{"formula": "Sn2TeS3", "sg": "C2/m", "xc": "r2SCAN+rVV10", "monolayer electron affinity χ [eV]": 5.33, "single-layer thickness (outermost atoms, center to center) [Å]": 3.72, "basal spacing of the crystal [Å]": 6.26, "closest interlayer contact distance [Å]": 3.69}
{"formula": "NaPbBiO3", "sg": "P21/m", "xc": "r2SCAN+rVV10", "monolayer electron affinity χ [eV]": 1.91, "single-layer thickness (outermost atoms, center to center) [Å]": 2.76, "basal spacing of the crystal [Å]": 5.95, "closest interlayer contact distance [Å]": 3.72}
{"formula": "Zn3In2Cl8", "sg": "C2/m", "xc": "r2SCAN+rVV10", "monolayer electron affinity χ [eV]": 1.92, "single-layer thickness (outermost atoms, center to center) [Å]": 6.51, "basal spacing of the crystal [Å]": 6.89, "closest interlayer contact distance [Å]": 3.38}